{"formula": "CaCuO₂", "sg": "P4/mmm", "case": "+3.6% shear strain between [001] and [100]", "xc": "PBEsol+DMFT", "Sommerfeld parameter γ [mJ/(mol K²)]": 3.664}
{"formula": "Ba₆Sb₂PSe", "sg": "P2₁/c", "xc": "r²SCAN+rVV10", "formation energy relative to the convex hull [meV/atom]": 75, "cohesive energy [eV atom⁻¹]": 3.93, "N(EF) [per eV per atom]": 0.33, "unrenormalized Sommerfeld coefficient γ0 [mJ/(mol K²)]": 7.9, "density [g/cc]": 4.62, "formation energy per atom including spin-orbit coupling [eV atom⁻¹]": -1.411}
{"formula": "PrPd₃S₄", "sg": "Pm3̄n", "xc": "r2SCAN", "formation energy relative to the convex hull [meV/atom]": 0.0, "N(EF) [per eV per atom]": 0.44, "unrenormalized Sommerfeld coefficient γ0 [mJ/(mol K²)]": 8.24, "density [g/cc]": 6.34}
{"formula": "Ge–Te–S glass (20 at.% Ge, 52 at.% Te and 28 at.% S)", "xc": "r²SCAN+rVV10", "remark": "a learned potential made the glass", "vibrational entropy at 300 K [k_B per atom]": 5.06, "zero-point energy [meV/atom]": 27.9}
{"formula": "SrFePdAl5", "sg": "Imm2", "xc": "r2SCAN", "formation energy relative to the convex hull [meV/atom]": 59, "cohesive energy [eV atom⁻¹]": 3.97, "N(EF) [per eV per atom]": 0.34, "unrenormalized Sommerfeld coefficient γ0 [mJ/(mol K²)]": 6.48, "density [g/cc]": 4.29}
{"formula": "TaNb₃Se₂", "sg": "C2/m", "xc": "r2SCAN", "formation energy relative to the convex hull [meV/atom]": 11, "cohesive energy [eV atom⁻¹]": 5.99, "N(EF) [per eV per atom]": 0.50, "unrenormalized Sommerfeld coefficient γ0 [mJ/(mol K²)]": 7.14, "density [g/cc]": 9.13, "formation energy per atom including spin-orbit coupling [eV atom⁻¹]": -0.606}
{"formula": "TaVW6", "sg": "Cmmm", "xc": "r2SCAN", "formation energy relative to the convex hull [meV/atom]": 22, "cohesive energy [eV atom⁻¹]": 7.63, "N(EF) [per eV per atom]": 0.35, "unrenormalized Sommerfeld coefficient γ0 [mJ/(mol K²)]": 6.48, "density [g/cc]": 17.56, "formation energy per atom including spin-orbit coupling [eV atom⁻¹]": -0.067}
{"formula": "La₁₂Si₅Bi", "sg": "Immm", "xc": "r2SCAN", "formation energy relative to the convex hull [meV/atom]": 29, "cohesive energy [eV atom⁻¹]": 4.67, "N(EF) [per eV per atom]": 0.68, "unrenormalized Sommerfeld coefficient γ0 [mJ/(mol K²)]": 29.0, "density [g/cc]": 6.06, "formation energy per atom including spin-orbit coupling [eV atom⁻¹]": -0.627}
{"formula": "Ba₃Zn₂Ga₄", "sg": "C2/m", "xc": "r2SCAN", "formation energy relative to the convex hull [meV/atom]": 37, "cohesive energy [eV atom⁻¹]": 2.70, "N(EF) [per eV per atom]": 0.42, "unrenormalized Sommerfeld coefficient γ0 [mJ/(mol K²)]": 8.91, "density [g/cc]": 5.51}
{"formula": "HfPdCuSi₂", "sg": "I4̄m2", "xc": "r2SCAN", "formation energy relative to the convex hull [meV/atom]": 10, "cohesive energy [eV atom⁻¹]": 5.34, "N(EF) [per eV per atom]": 0.26, "unrenormalized Sommerfeld coefficient γ0 [mJ/(mol K²)]": 3.05, "density [g/cc]": 9.08, "formation energy per atom including spin-orbit coupling [eV atom⁻¹]": -0.594}
{"formula": "Y2MgRu3", "sg": "P63/mmc", "xc": "r2SCAN", "formation energy relative to the convex hull [meV/atom]": 54, "cohesive energy [eV atom⁻¹]": 5.03, "N(EF) [per eV per atom]": 0.79, "unrenormalized Sommerfeld coefficient γ0 [mJ/(mol K²)]": 11.10, "density [g/cc]": 7.49}
{"formula": "KV₄O₁₀", "sg": "Cm", "xc": "r²SCAN+U", "formation energy relative to the convex hull [meV/atom]": 7, "N(EF) [per eV per atom]": 0.15, "unrenormalized Sommerfeld coefficient γ0 [mJ/(mol K²)]": 5.2, "density [g/cc]": 3.28}